DFT results

## Zr4AlN2 (space group P63/mmc, #194)
r2SCAN results
remark: the magnetic order is undecided
largest atomic moment: 0.11 μB
magnetisation: 0.06 T
size of the spin polarisation at Fermi level: 2 %
lead of parallel spins over the best other order: 3 meV per magnetic atom

## MgBeSn2As4 (space group I-4, #82), missing tin atom, Wyckoff 2d, x = 0, y = 0.5, z = 0.75, most favourable chemical potentials for this defect
r2SCAN+rVV10 with HSE06 band edges results
remark: further charges may be stable
formation energy with Fermi level in mid gap: 1.73 eV

## BaMgAu2 (space group Pnma)
r2SCAN results
field gradient Vzz (Ba): 1.88 ×10²¹ V/m²
field gradient's asymmetry (Ba): 0.97
quadrupole coupling size (Ba): 10.8 MHz
highest NQR line (Ba): 6.16 MHz
field gradient Vzz (Mg): 0.66 ×10²¹ V/m²
field gradient's asymmetry (Mg): 0.64

## PdAu8In2 (space group C2/m, #12)
r2SCAN results
mean Bader charge (Pd): 0.06 e
mean Bader charge (Au): -0.22 e
mean Bader charge (In): 0.86 e

## AgAu6Ge (space group P4/mmm, #123)
r2SCAN results
colour CIELAB (L*): 84
colour CIELAB (a*): 4
colour CIELAB (b*): 7
colour CIELAB (C*): 8

## BiPaV2O8 (space group I-4m2, #119)
r2SCAN results
states at Fermi level with spin-orbit coupling: 0.12 per eV per atom

## BaCa2Ag3 (space group P4/mmm, #123)
r2SCAN results
plasma frequency: 4.32 eV
rms Fermi velocity: 5.30 ×10⁵ m/s
resistivity times mean free path: 15.2 ×10⁻¹⁶ Ω m²
lowest plasma frequency: 4.29 eV
highest plasma frequency: 4.38 eV
resistivity times mean free path along best axis: 15.2 ×10⁻¹⁶ Ω m²

## SrCu3S3 (space group R-3, #148)
r2SCAN results
interband ε2 (0.5 eV): 19
interband ε2 (0.75 eV): 6.7
interband ε2 (1 eV): 2.3
interband ε2 (1.25 eV): 0.26
interband ε2 (1.5 eV): 0.13
interband ε2 (2 eV): 1.0

## ScTaO4 (scandium orthotantalate) (space group Pnc2, #30), holes
HSE06 with spin–orbit coupling results
Seebeck coefficient at 300 K (doping 1e+18 per cm³): 749 μV/K
Seebeck coefficient at 300 K (doping 1e+19 per cm³): 551 μV/K
Seebeck coefficient at 300 K (doping 1e+20 per cm³): 356 μV/K
Seebeck coefficient at 300 K (doping 1e+21 per cm³): 176 μV/K

## Ca6IrAg5 (space group C2/m, #12), platinum at the silver position (next to 8 Ca), 1 out of 15
r2SCAN results
lattice constant a: 5.100 Å
lattice constant b: 15.31 Å
lattice constant c: 7.282 Å
mean distance from the doped site to its 8 nearest neighbours: 3.041 Å
change in volume per atom: -0.992 %

## KCaVO4 (space group Cmcm)
r2SCAN shifted to the HSE06 gap results
refractive index at long wavelengths: 1.84
electronic permittivity: 3.38
refractive index at 589 nm: 1.88
birefringence at long wavelengths: 0.059
birefringence at 589 nm: 0.062
Abbe number: 31

## Ag2CrO2(PO4) (space group C2/m, #12)
r2SCAN+U results
field gradient Vzz (P): 1.06 ×10²¹ V/m²
field gradient's asymmetry (P): 0.49

## NdGaTe2 (space group Pmc21, #26), (0 1 0) face
r2SCAN+rVV10 results
surface energy: 0.55 J/m2

## GeSe2 (germanium(IV) selenide) (space group P63mc, #186), -4.5% (0001) biaxial strain
r2SCAN+rVV10 results
volume: 21.5 Å³/atom

## Cu3CoO6 (space group Cmmm)
HSE06 results
sizes of the largest moments within atomic spheres (Co): 1.92 μB
sizes of the largest moments within atomic spheres (Cu): 1.09 μB
sizes of the largest moments within atomic spheres (O): 0.40 μB

## GdRhZn (space group Pnma, #62)
r2SCAN results
elastic constant (C11): 149 GPa
elastic constant (C12): 87.9 GPa
elastic constant (C13): 70.7 GPa
elastic constant (C22): 129 GPa
elastic constant (C23): 101 GPa
elastic constant (C33): 157 GPa